compound  space group  system  theory  remark  result
Ba$_4$N$_2$F  R$\bar{3}$m, no. 166  -  DFT-PBEsol  -  density of states within about 0.4 eV of the Fermi level 0.287 states/eV per atom
MoTc  Pm$\bar{3}$m, no. 221  -  DFT-r2SCAN  -  energy of formation 0.07 eV/atom
SrMgAg$_2$Zn$_2$  P$\bar{3}$m1, no. 164  -  DFT-HSE06  -  volume 22.4 Å³/atom
C$_{10}$H$_4$ClMnO$_4$S  P$\bar{1}$, no. 2  -  r2SCAN+rVV10 shifted to the HSE06 gap  -  refractive index at 589 nm (at 8° from c) 1.81; refractive index at 589 nm (at 42° from b) 1.99; refractive index at 589 nm (at 27° from a) 2.16
Ti$_2$PdZn$_8$  C2/m, no. 12  -  DFT-r2SCAN  -  resistivity times mean free path along worst axis 35.1 ×10⁻¹⁶ Ω m²
TiAu$_5$  P$\bar{6}$2m, no. 189  lattice fixed to that of ScAu$_5$  DFT-HSE06  doubtful: the average over energy may be far from the value at the Fermi level itself, and can even change the other way  density of states within about 0.2 eV of the Fermi level 0.583 states/eV per atom
tetragonal lithium metaborate  -  Ge replacing B (GeB), at the allowed chemical potentials that minimize its formation energy  r2SCAN with HSE06 band edges  further charges may be stable  formation energy with Fermi level in mid gap 2.55 eV
Sc$_2$AgGe$_2$  P4/mbm, no. 127  -  DFT-r2SCAN  -  absorption of a small sphere in water (400 to 700 nm) 15 μm²/μm³; absorption of a small sphere in water (700 to 1350 nm) 7.0 μm²/μm³
Ca2MgSn3Te6  C2/m  -  r2SCAN+rVV10  -  rms displacement at 298 K (Sn, a) 0.129 Å; rms displacement at 298 K (Sn, b) 0.131 Å; rms displacement at 298 K (Sn, c) 0.131 Å; rms displacement at 298 K (Te, a) 0.112 Å; rms displacement at 298 K (Te, b) 0.109 Å; rms displacement at 298 K (Te, c) 0.109 Å
actinium tribromide  P6$_3$/m, no. 176  -  r2SCAN+rVV10  -  theoretical band gap 4.55 eV
CaYTi$_2$O$_6$  Pc, no. 7  -  r2SCAN+U  -  energy above hull 1 meV/atom; density 4.67 g/cm³
calcium chromate(V)  C2, no. 5  -  DFT-HSE06  -  sizes of the largest moments within atomic spheres (Cr) 0.77 μB
SrCaHfTiO$_6$  F$\bar{4}$3m, no. 216  -  DFT-r2SCAN  -  largest electrons' part of the Pockels coefficient 0.06 pm/V; refractive index 2.174
RbTl$_2$Bi  Fm$\bar{3}$m, no. 225  -  G₀W₀@HSE06 with spin-orbit coupling  -  margin of the class by G0W0 0.74 eV
CaYAgSe3  P21/m  -  r2SCAN+rVV10  -  mean Bader charge (Ag) 0.10 e; mean Bader charge (Ca) 1.53 e; mean Bader charge (Y) 1.95 e; mean Bader charge (Se) -1.19 e
GeTeS  P$\bar{1}$, no. 2  -  r2SCAN+rVV10  -  energy of formation -0.22 eV/atom